We ran r²SCAN+rVV10 on Sc5GeSe5 (space group C2/m) and found that its density is 4.78 g/cm3, its decomposition energy (negative if stable) is -17 meV/atom, its atomisation energy per atom is 5.31 eV/atom and its D(EF) is 0.22 per eV per atom. When Be3Fe (space group Pm-3m) is calculated with r²SCAN, the density is 4.03 g/cm3, the decomposition energy (negative if stable) is 12 meV/atom, the atomisation energy per atom is 4.18 eV/atom and the D(EF) is 0.19 per eV per atom.